DFT results

With r2SCAN and r2SCAN+rVV10, we obtain for elemental selenium (Se) (#20) a largest Pockels coefficient of 3.91 pm/V, a largest n3r of 81.9 pm/V and a largest n3r over the permittivity along the field of 10.8 pm/V.
Calculations on C5A3 (Ca5Al6O14) (#36) with DFT (r2SCAN) yield a largest Pockels coefficient of 0.64 pm/V, a largest n3r of 3.19 pm/V and a largest n3r over the permittivity along the field of 0.31 pm/V.
With r2SCAN and r2SCAN+rVV10, we obtain for KNdSiS4 (#4) a largest Pockels coefficient of 1.83 pm/V, a largest n3r of 16.8 pm/V and a largest n3r over the permittivity along the field of 1.48 pm/V.
Calculations on SrCu2GeS4 (#154) with DFT (r2SCAN) yield a largest Pockels coefficient of 0.43 pm/V, a largest n3r of 7.92 pm/V and a largest n3r over the permittivity along the field of 0.72 pm/V.